Compound & Symmetry & Functional & Mixing enthalpy with respect to C2/m Ba$_3$Mg$_2$As$_4$ and C2/m Sr$_3$Mg$_2$As$_4$ [meV atom⁻¹] \\
\hline
monoclinic Ba$_2$SrMg$_2$As$_4$ & C2/m & r2SCANh & -14.36 \\